When V8GaC4 in C2/m is calculated with DFT (r2SCAN), the formation energy is -0.5 eV per atom.

When BiTiF6 in R-3 is calculated with DFT (LDA) (remark: doubtful: it includes the strain energy of another functional's geometry), the formation energy is -3.0 eV per atom.

When C9H10EuNO12 in P-1 is calculated with r2SCAN+rVV10, the formation energy is -1.0 eV per atom.

We ran DFT (r2SCAN) on Mg2AgGa in P4/mmm and found that its formation energy is -0.2 eV per atom.

When WPt2Ag in P4/mmm is calculated with DFT (r2SCAN), the formation energy is -0.2 eV per atom.

We ran RPA@r2SCAN on Ti2Pt in I4/mmm and found that its formation energy is -0.7 eV per atom.

We ran DFT (r2SCAN) on TaNb6Pd in Pm-3 and found that its formation energy is -0.1 eV per atom.

When B1 hafnium carbide is calculated with DFT (r2SCAN), the formation energy is -1.1 eV per atom. When it is measured, the formation enthalpy is -52.3 kcal/mol (298 K).